Calculated properties

Q: What does r2SCAN give for Mn₄FeCo₁₀Ge₅ (R3̄m, no. 166)?
A: The on-site magnetic moment m_Fe is 3.01 μ_B.

Task: estimate the r²SCAN+U result for LiTl₂PuBr₆ (P2₁/c, no. 14).
Answer: on-site magnetic moment m_Pu 4.80 μ_B